First-principles data

| Compound | Symmetry | Case | Theory | Remark | Result |
|---|---|---|---|---|---|
| La4Ga2Si3Ge3 | C2 | - | PET-OMAD-S (machine-learned potential) | - | lowest zone-center optical phonon frequency (negative if imaginary) -43.88 1/cm |
| strontium vanadium oxide SrV10O15 | Cmce | +2% [010] uniaxial strain | r2SCAN | doubtful | lowest zone-center optical phonon frequency (negative if imaginary) 38.59 1/cm |
| Ti4Co3Cu | Pmmm | +1.5% shear strain between [100] and [010] | r2SCAN | doubtful | lowest zone-center optical phonon frequency (negative if imaginary) 61.47 1/cm |
| AgGaTe2 | I-42d | +3% biaxial strain in the (110) plane, other dimensions held | PBEsol | - | lowest zone-center optical phonon frequency (negative if imaginary) 36.48 1/cm |
| Ga4AlSb3As2 | Imm2 | - | r2SCAN | - | lowest zone-center optical phonon frequency (negative if imaginary) 52.31 1/cm |
| Hf2Ti2CN3 | P3m1 | - | PBEsol | - | lowest zone-center optical phonon frequency (negative if imaginary) 94.07 1/cm; ab-plane electron-phonon resistivity at room temperature 39.69 μΩ-cm; phonon resistivity ρph parallel to c at room temperature 15.25 μΩ-cm; e-ph coupling constant 0.493; electron MFP at room temperature 5.822 nm |
| Tl2SnCd2Te4 | C2/m | on the lattice of Tl2SnZn2Te4 | PBEsol | - | lowest zone-center optical phonon frequency (negative if imaginary) 34.51 1/cm |
| Y-Zr-Al compound YZr3Al8 | R3m | - | MACE-MPA-0 (machine-learned potential) | - | lowest zone-center optical phonon frequency (negative if imaginary) 102.4 1/cm |
| ZnB2GeO6 | R-3 | - | MACE-MPA-0 (machine-learned potential) | - | lowest zone-center optical phonon frequency (negative if imaginary) 157.0 1/cm |
| NaLiAu2Pb2Te4 | P2 | -3% [100] uniaxial strain | PET-OMat-S (machine-learned potential) | - | lowest zone-center optical phonon frequency (negative if imaginary) 24.49 1/cm |
| InGa2Al2As5 | I-4m2 | - | r2SCAN | - | lowest zone-center optical phonon frequency (negative if imaginary) 53.74 1/cm; directionally averaged lattice thermal conductivity κL at room temperature 21.13 W m-1 K-1; phonon thermal conductivity perpendicular to the c-axis at room temperature 25.45 W m-1 K-1; κl,avg (300 K, no isotope scattering) 21.30 W m-1 K-1 |
| Sc2HfIr2 | P-3m1 | - | HSE06 | - | lowest zone-center optical phonon frequency (negative if imaginary) 123.5 1/cm |
| rhombohedral lanthanum gallium oxide | R-3c | uniaxially strained by +3.6% along [1-100], zero transverse strain | r2SCAN | - | lowest zone-center optical phonon frequency (negative if imaginary) 48.88 1/cm; average high-frequency dielectric constant 4.684; n∞ (orientational average) 2.164 |
| lithium vanadium ruthenium silicide LiVRuSi | F-43m | - | PET-OMat-S (machine-learned potential) | - | lowest zone-center optical phonon frequency (negative if imaginary) 248.8 1/cm |
| TiMoSi2C4 | P3m1 | pressure: 8 GPa | r2SCAN | - | lowest zone-center optical phonon frequency (negative if imaginary) 104.6 1/cm |
| Ni4GeSi3 | P4mm | - | GFN1-xTB (tight binding) | - | lowest zone-center optical phonon frequency (negative if imaginary) 22.46 1/cm |
| barium metatantalate | P-31m | - | LDA | - | lowest zone-center optical phonon frequency (negative if imaginary) 10.44 1/cm |
| cesium potassium hydride CsK4H5 | C2/m | - | r2SCAN | - | lowest zone-center optical phonon frequency (negative if imaginary) 45.14 1/cm; average high-frequency dielectric constant 2.669; n∞ (orientational average) 1.634 |
| V-W-Rh-Pt compound VWRhPt | Pmmm | - | PET-OMat-S (machine-learned potential) | - | lowest zone-center optical phonon frequency (negative if imaginary) 86.95 1/cm |
| Zr-Cd-Ga compound Zr4CdGa | I422 | - | MACE-MPA-0 (machine-learned potential) | - | lowest zone-center optical phonon frequency (negative if imaginary) 50.88 1/cm |
| La2Sc3P4As | Imm2 | ε_biax = +0.8% in the (010) plane | CHGNet 0.3.0 (machine-learned potential) | - | lowest zone-center optical phonon frequency (negative if imaginary) 42.85 1/cm |
| Co-Ni-Al compound Co2NiAl3 | P3m1 | - | PBEsol | - | lowest zone-center optical phonon frequency (negative if imaginary) 81.28 1/cm |
| CaCo2Si2N | I4/mmm | - | r2SCAN | - | lowest zone-center optical phonon frequency (negative if imaginary) 152.9 1/cm |
| Sr-Zr-Au compound SrZrAu2 | P4/mmm | - | HSE06 | - | lowest zone-center optical phonon frequency (negative if imaginary) 64.59 1/cm |